1. ordered Rh5Sn0.5Ge2.5 (Pm, no. 6): PET-OMat-S (machine-learned potential) cell volume (16 atoms) 237.1 Å³
2. ZnCd3Ge2Si2O12 (P1, no. 1): DFT-PBEsol unit cell volume 191.6 Å³, number of atoms in the cell 20, volume per atom 9.580 Å³
3. Zn4SSe2Te (P-4m2, no. 115): PET-OMat-S (machine-learned potential) conventional cell volume 193.0 Å³, number of atoms in the cell 8
4. TaNbMoP3 (Amm2, no. 38): DFT-PBEsol volume of the conventional unit cell (Z = 4) 361.1 Å³
5. In2SnBr2I4 (C2/m, no. 12): DFT-r2SCAN cell volume V (18 atoms) 702.2 Å³
6. Na2Li3SbO5 (Cm, no. 8): DFT-PBEsol conventional cell volume (Z = 2) 247.0 Å³
7. Zr3Ni4Bi2Sb2 (I-42m, no. 121): DFT-PBEsol unit cell volume (Z = 2) 447.6 Å³, volume per atom 20.34 Å³
8. Lu4Te3S3 (Pm, no. 6): DFT-PBEsol unit cell volume 277.4 Å³, number of formula units Z 1
9. Sn2PbS2Se (Cmcm, no. 63): MACE-MPA-0 (machine-learned potential) unit-cell volume (Z = 4) 642.8 Å³
10. VTaCN (P3m1, no. 156): DFT-PBE unit cell volume 40.40 Å³, number of formula units Z 1
11. La3FeGa5 (P-62m): DFT-r2SCAN cell volume 202.6 Å³, number of formula units Z 1, volume per atom 22.51 Å³
12. SnC (Cm): DFT (LDA) unit-cell volume (Z = 6) 186.1 Å³
13. Y6AlGaC2 (Fm-3m, no. 225): MS-B86bl volume of the conventional unit cell 935.9 Å³, number of formula units Z 4, volume per atom 23.40 Å³
14. MgAgZn (P-6m2, no. 187): WC unit-cell volume 50.96 Å³, number of atoms in the cell 3
15. Cu2Ga2SeTe3 (P1): DFT-r2SCAN cell volume 207.2 Å³, number of formula units Z 1
16. beta-brass (CuZn) (Pm-3m, no. 221): MACE-MPA-0 (machine-learned potential) unit cell volume 26.03 Å³, number of atoms in the cell 2
17. SmAuGa3 (I-4m2): MACE-MPA-0 (machine-learned potential) unit-cell volume (Z = 2) 198.5 Å³, volume per atom 19.85 Å³
18. TiMoCN (R3m, no. 160): DFT-r2SCAN unit cell volume (hexagonal axes) 120.4 Å³, number of atoms in the cell 12, volume per atom 10.03 Å³
19. CTe2 (Pbcn): r²SCAN+D3(BJ) unit cell volume 418.7 Å³, number of formula units Z 4
20. Ba2SiS4 (P21/m, no. 11): DFT-HSE06 volume of the conventional unit cell 383.3 Å³, number of atoms in the cell 14, volume per atom 27.38 Å³
21. CsLiS2 (Imm2, no. 44): DFT-HSE06 unit cell volume 302.5 Å³, number of formula units Z 2
22. As2Sb2TeSe2 (Pm): rVV10 unit-cell volume (14 atoms) 393.3 Å³, volume per atom 28.09 Å³
23. AuCuIn2Te4 (I-4): AM05+U cell volume V 501.8 Å³, number of atoms in the cell 16
24. CaLaFe4B4 (P4/mmm, no. 123): r²SCAN+rVV10 volume of the conventional unit cell (10 atoms) 132.3 Å³, volume per atom 13.23 Å³